| compound | symmetry | method | EF − EV at the p-type doping limit [eV] | depth of the n-type pinning level below the bottom of the conduction band [eV] |
|---|---|---|---|---|
| RbLaO₂ | R3̄m | the study of doping limits (r2SCAN, against HSE06's band edges) | 0.87 | 0.84 |